DFT results

At the PBE+U level, Mn2 O4 Sn1 (Imma, orthorhombic) shows a unit cell volume (Z = 4) of 367.1 Å³.

At the LDA level, Tl2WF6 (P-3m1) shows a volume of the unit cell (Z = 1) of 133.8 Å³ and a volume per atom of 14.86 Å³.

According to PET-MAD-S 1.6 (machine-learned potential), ordered Sn$_{0.25}$Si$_{0.75}$ (P3m1, trigonal) has a unit-cell volume (4 atoms) of 94.24 Å³.

According to r2SCAN+D4, sulvanite Cu$_{3}$NbTe$_{4}$ (P$\bar{4}$3m, cubic) has a cell volume of 207.6 Å³ and a number of formula units Z of 1.

At the GGA-PBEsol level, As1 Ga3 In1 N3 (P3m1, trigonal) shows a volume of the unit cell (8 atoms) of 118.8 Å³.

At the r²SCAN level, zircon-type LuVO$_{4}$ (I4$_{1}$/amd, tetragonal) shows a volume of the conventional unit cell of 306.0 Å³ and a number of atoms in the cell of 24.

At the GGA-PBEsol level, Ge2 Ni6 P1 (P$\bar{6}$2m, hexagonal) shows a volume of the unit cell (Z = 1) of 102.2 Å³.

According to r²SCAN, In5 Ir1 La3 (P$\bar{6}$2m, hexagonal) has a unit cell volume of 241.5 Å³ and a number of atoms in the cell of 9.

According to MACE-MPA-0 (machine-learned potential), Cd2 Hg1 Mg1 Te4 (Pmm2, orthorhombic) has a unit-cell volume of 291.0 Å³, a number of formula units Z of 1 and a volume per atom of 36.37 Å³.

At the PET-OMat-S (machine-learned potential) level, Ag4 Au1 Cu2 In2 (Cm, monoclinic) shows a unit cell volume (Z = 2) of 314.8 Å³ and a volume per atom of 17.49 Å³.

According to GGA-PBEsol, MnP-type WP has a cell volume V of 114.4 Å³ and a number of atoms in the cell of 8.

According to SG4, Ca1 Li2 Na2 P2 (R$\bar{3}$m, rhombohedral) has a conventional cell volume (hexagonal axes, Z = 3) of 402.6 Å³ and a volume per atom of 19.17 Å³.

According to GGA-PBEsol, H5 Na5 O4 (Cc, monoclinic) has a unit cell volume of 582.4 Å³ and a number of formula units Z of 4.

According to r2SCAN+U+rVV10, Bi1 Co1 Ga1 O6 (P321, trigonal) has a conventional cell volume of 283.5 Å³ and a number of formula units Z of 3.

At the SevenNet-l3i5 (machine-learned potential) level, Ca2 Mg1 O6 Zn3 (R3, rhombohedral) shows a unit-cell volume (hexagonal axes, 36 atoms) of 503.7 Å³.

At the r²SCAN level, N1 Rh1 Sc2 (I4mm, tetragonal) shows a unit cell volume of 339.8 Å³ and a number of atoms in the cell of 24.

At the PET-OMAD-S (machine-learned potential) level, Cu2 Mg1 Mo1 (P4/mmm, tetragonal) shows a volume of the conventional unit cell (Z = 1) of 55.31 Å³ and a volume per atom of 13.83 Å³.

At the r2SCAN+U+rVV10 level, FrTiBr3 (C2/m) shows a conventional cell volume (Z = 4) of 660.8 Å³ and a volume per atom of 33.04 Å³.

At the rVV10 level, Mo2W2S5Te3 (P3m1) shows a unit cell volume (12 atoms) of 254.2 Å³.

According to MACE-MPA-0 (machine-learned potential), Hf2 Li1 O6 Sb1 (I$\bar{4}$2m, tetragonal) has a cell volume of 262.3 Å³ and a number of atoms in the cell of 20.

At the r2SCAN+rVV10 level, Hf1 Se2 Tl1 (P$\bar{3}$m1, trigonal) shows a cell volume V of 101.5 Å³, a number of formula units Z of 1 and a volume per atom of 25.37 Å³.

At the PET-OMat-S (machine-learned potential) level, Al1 Ga2 N1 P2 (Imm2, orthorhombic) shows a unit cell volume (12 atoms) of 205.4 Å³ and a volume per atom of 17.12 Å³.

At the r²SCAN level, K2VAs2 (Ibam) shows a unit-cell volume (Z = 4) of 600.0 Å³ and a volume per atom of 30.00 Å³.

At the PBE+U level, Cr1 F7 K2 Ni1 (Imma, orthorhombic) shows a cell volume of 655.6 Å³ and a number of atoms in the cell of 44.

At the GGA-PBE level, CuWSe4 (P-1) shows a volume of the conventional unit cell of 267.7 Å³ and a number of atoms in the cell of 12.

According to r2SCAN+rVV10, In1 Ni4 Sb1 Sn2 (Pmm2, orthorhombic) has a cell volume of 128.1 Å³ and a number of atoms in the cell of 8.

At the r²SCAN level, Fe1 Ge3 (Cmce, orthorhombic) shows a volume of the conventional unit cell of 518.7 Å³ and a number of atoms in the cell of 32.

According to r²SCAN, Heusler Ag₂InSm has a unit cell volume (Z = 4) of 347.0 Å³ and a volume per atom of 21.69 Å³.

At the optB88-vdW level, Ge1 Se1 Sn1 Te1 (Pm, monoclinic) shows a cell volume (8 atoms) of 245.0 Å³.

At the r²SCAN level, α-GeTe shows a volume of the unit cell (hexagonal axes, Z = 3) of 167.9 Å³.

According to MACE-MPA-0 (machine-learned potential), Ge1 Lu2 Pd2 (Immm, orthorhombic) has a unit-cell volume (10 atoms) of 198.4 Å³ and a volume per atom of 19.84 Å³.

According to r2SCAN+U, F7 Fe1 K1 Mn1 (C2/c, monoclinic) has a volume of the unit cell of 596.0 Å³ and a number of atoms in the cell of 40.